Formula; Space group; Method; Result; lab value
sodium triselenide (Na2Se3); Pnma; r2SCAN shifted to the HSE06 gap; "refractive index at long wavelengths 2.56; electronic permittivity 6.58; refractive index at 589 nm 2.98; birefringence at long wavelengths 1.116; birefringence at 589 nm 1.739; onset of direct absorption at 1 per μm 2.53 eV"; -
ScCeTl2Te4; P2/m; r2SCAN+rVV10 shifted to the HSE06 gap; "refractive index at long wavelengths 3.13; electronic permittivity 9.82; refractive index at 589 nm 3.90; birefringence at long wavelengths 0.069; birefringence at 589 nm 0.163; onset of direct absorption at 1 per μm 1.64 eV"; -
Bi2O5P; C2/c; r2SCAN shifted to the HSE06 gap; "refractive index at long wavelengths 2.16; electronic permittivity 4.68; refractive index at 589 nm 2.41; birefringence at long wavelengths 0.364; birefringence at 589 nm 0.813; onset of direct absorption at 1 per μm 2.39 eV"; -
cesium strontium fluoride (CsSrF3); R-3c; r2SCAN shifted to the HSE06 gap; "refractive index at long wavelengths 1.47; electronic permittivity 2.17; refractive index at 589 nm 1.48; birefringence at long wavelengths 0.002; birefringence at 589 nm 0.002; Abbe number 88"; -
C14H10N6O4Zn; Cc; r2SCAN+rVV10 shifted to the HSE06 gap; "refractive index at long wavelengths 1.75; electronic permittivity 3.06; refractive index at 589 nm 1.80; birefringence at long wavelengths 0.157; birefringence at 589 nm 0.174; Abbe number 21"; -
C4H6N2O6; P-1; r2SCAN+rVV10 shifted to the HSE06 gap; "refractive index at long wavelengths 1.65; electronic permittivity 2.74; refractive index at 589 nm 1.68; birefringence at long wavelengths 0.286; birefringence at 589 nm 0.307; Abbe number 40"; -
magnesium selenide (MgSe); Pmmn; r2SCAN+rVV10 shifted to the HSE06 gap; "refractive index at long wavelengths 2.04; electronic permittivity 4.17; refractive index at 589 nm 2.12; birefringence at long wavelengths 0.050; birefringence at 589 nm 0.057; Abbe number 18"; MgSe (rock salt, Fm-3m): refractive index = 2.44 (at 589 nm), electronic permittivity = 5.9
C9H8N2O6; P-1; r2SCAN+rVV10 shifted to the HSE06 gap; "refractive index at long wavelengths 1.81; electronic permittivity 3.26; refractive index at 589 nm 1.89; birefringence at long wavelengths 0.427; birefringence at 589 nm 0.532; Abbe number 11"; -
CuBaTeF; P4/nmm; r2SCAN shifted to the HSE06 gap; "refractive index at long wavelengths 2.46; electronic permittivity 6.04; refractive index at 589 nm 2.66; birefringence at long wavelengths 0.179; birefringence at 589 nm 0.273; onset of direct absorption at 1 per μm 2.65 eV"; -
KNbS3; P21/m; r2SCAN+rVV10 shifted to the HSE06 gap; "refractive index at long wavelengths 2.66; electronic permittivity 7.10; refractive index at 589 nm 2.67; birefringence at long wavelengths 0.667; birefringence at 589 nm 0.177; onset of direct absorption at 1 per μm 1.30 eV"; -
Zn2TeO3F2; Pnma; r2SCAN shifted to the HSE06 gap; "refractive index at long wavelengths 1.87; electronic permittivity 3.50; refractive index at 589 nm 1.91; birefringence at long wavelengths 0.086; birefringence at 589 nm 0.094; Abbe number 35"; -
MnCuFr2Cl6; I4/mmm; r2SCAN+U+rVV10 shifted to the HSE06 gap; "refractive index at long wavelengths 2.09; electronic permittivity 4.35; refractive index at 589 nm 2.74; birefringence at long wavelengths 0.329; birefringence at 589 nm 1.057; onset of direct absorption at 1 per μm 1.90 eV"; -
FeSrTl2Br6; P-1; r2SCAN+U+rVV10 shifted to the HSE06 gap; "refractive index at long wavelengths 1.98; electronic permittivity 3.92; refractive index at 589 nm 2.04; birefringence at long wavelengths 0.026; birefringence at 589 nm 0.028; Abbe number 22"; -
AuPdNaO4; Imma; r2SCAN shifted to the HSE06 gap; "refractive index at long wavelengths 2.61; electronic permittivity 6.83; refractive index at 589 nm 2.73; birefringence at long wavelengths 0.364; birefringence at 589 nm 0.519; onset of direct absorption at 1 per μm 1.47 eV"; -
Ru3PtY2Ba6O18; P3m1; r2SCAN shifted to the HSE06 gap; "refractive index at long wavelengths 2.38; electronic permittivity 5.65; refractive index at 589 nm 2.56; birefringence at long wavelengths 0.285; birefringence at 589 nm 0.789; onset of direct absorption at 1 per μm 1.49 eV"; -
ThCs2Br2Cl4; C2/m; r2SCAN+rVV10 shifted to the HSE06 gap; "refractive index at long wavelengths 1.75; electronic permittivity 3.07; refractive index at 589 nm 1.78; birefringence at long wavelengths 0.039; birefringence at 589 nm 0.044; Abbe number 38"; -
ScIBr; P2_1/m; r2SCAN+rVV10 shifted to the HSE06 gap; "refractive index at long wavelengths 3.19; electronic permittivity 10.2; refractive index at 589 nm 2.32; birefringence at long wavelengths 1.956; birefringence at 589 nm 0.894; onset of direct absorption at 1 per μm 0.66 eV"; -
C10H11ClO4S; P2_1; r2SCAN+rVV10 shifted to the HSE06 gap; "refractive index at long wavelengths 1.71; electronic permittivity 2.93; refractive index at 589 nm 1.74; birefringence at long wavelengths 0.059; birefringence at 589 nm 0.061; Abbe number 31"; -
NH4SbCl6; C2/c; r2SCAN+rVV10 shifted to the HSE06 gap; "refractive index at long wavelengths 1.84; electronic permittivity 3.38; refractive index at 589 nm 1.89; birefringence at long wavelengths 0.022; birefringence at 589 nm 0.030; Abbe number 20"; -
NiMgGeO4; Imma; r2SCAN+U shifted to the HSE06 gap; "refractive index at long wavelengths 1.87; electronic permittivity 3.49; refractive index at 589 nm 1.90; birefringence at long wavelengths 0.017; birefringence at 589 nm 0.020; Abbe number 40"; -
PrP5O14; P2_1/c; r2SCAN shifted to the HSE06 gap; "refractive index at long wavelengths 1.60; electronic permittivity 2.57; refractive index at 589 nm 1.61; birefringence at long wavelengths 0.022; birefringence at 589 nm 0.022; Abbe number 79"; refractive index = 1.65 (monoclinic I)
C38H30N2O2; P-1; r2SCAN+rVV10 shifted to the HSE06 gap; "refractive index at long wavelengths 1.85; electronic permittivity 3.43; refractive index at 589 nm 1.95; birefringence at long wavelengths 0.253; birefringence at 589 nm 0.386; Abbe number 8.3"; -
MgCo3(P2O7)2; P21/c; r2SCAN+U shifted to the HSE06 gap; "refractive index at long wavelengths 1.72; electronic permittivity 2.94; refractive index at 589 nm 1.73; birefringence at long wavelengths 0.007; birefringence at 589 nm 0.008; Abbe number 61"; -
TiRb2Cl4; I4/mmm; r2SCAN+U+rVV10 shifted to the HSE06 gap; "refractive index at long wavelengths 1.68; electronic permittivity 2.82; refractive index at 589 nm 1.71; birefringence at long wavelengths 0.008; birefringence at 589 nm 0.013; onset of direct absorption at 1 per μm 3.70 eV"; -
MgAg5SbO6; P-31c; r2SCAN shifted to the HSE06 gap; "refractive index at long wavelengths 2.46; electronic permittivity 6.03; refractive index at 589 nm 2.79; birefringence at long wavelengths 0.011; birefringence at 589 nm 0.004; onset of direct absorption at 1 per μm 2.18 eV"; -
Sr2CeCrO6; P21/c; r2SCAN+U shifted to the HSE06 gap; "refractive index at long wavelengths 2.20; electronic permittivity 4.85; refractive index at 589 nm 2.34; birefringence at long wavelengths 0.084; birefringence at 589 nm 0.136; onset of direct absorption at 1 per μm 2.76 eV"; -
LuNaPo2; R-3m; r2SCAN+rVV10 shifted to the HSE06 gap; "refractive index at long wavelengths 2.89; electronic permittivity 8.37; refractive index at 589 nm 3.57; birefringence at long wavelengths 0.233; birefringence at 589 nm 0.665; onset of direct absorption at 1 per μm 2.23 eV"; -
SnCdMg2Cl8; P2/m; r2SCAN+rVV10 shifted to the HSE06 gap; "refractive index at long wavelengths 1.91; electronic permittivity 3.64; refractive index at 589 nm 1.96; birefringence at long wavelengths 0.023; birefringence at 589 nm 0.027; Abbe number 23"; -
Tl2TeI2Cl4; I4/m; r2SCAN+rVV10 shifted to the HSE06 gap; "refractive index at long wavelengths 2.44; electronic permittivity 5.97; refractive index at 589 nm 2.73; birefringence at long wavelengths 0.314; birefringence at 589 nm 0.645; onset of direct absorption at 1 per μm 2.79 eV"; -
Tb2PrRb3Te6; C2/m; r2SCAN+rVV10 shifted to the HSE06 gap; "refractive index at long wavelengths 2.48; electronic permittivity 6.14; refractive index at 589 nm 2.79; birefringence at long wavelengths 0.163; birefringence at 589 nm 0.302; onset of direct absorption at 1 per μm 2.74 eV"; -
PbBaP2O7; Pnma; r2SCAN shifted to the HSE06 gap + spin-orbit coupling; "refractive index at long wavelengths 1.74; electronic permittivity 3.03; refractive index at 589 nm 1.77; birefringence at long wavelengths 0.016; birefringence at 589 nm 0.017; Abbe number 43"; -
SnFe2Cl6; C2/m; r2SCAN+U shifted to the HSE06 gap; "refractive index at long wavelengths 2.00; electronic permittivity 4.02; refractive index at 589 nm 2.08; birefringence at long wavelengths 0.010; birefringence at 589 nm 0.013; Abbe number 17"; -